MgAgSb [F-43m] by LDA (remark: without LO-TO splitting) -> highest optical phonon frequency at Γ 185 1/cm
TaNbB4 [No. 71] by r2SCAN -> volume 9.2 A^3/atom